Calculated properties

Q: What does DFT (r2SCAN) give for MoPt2-type VPt2 [Immm]?
A: The net magnetization is 0.00 μ_B/atom.

Task: estimate the DFT (r2SCAN) result for As1 La1 Rh1 [I4$_1$md, No. 109].
Answer: net magnetization 0.00 μ_B/atom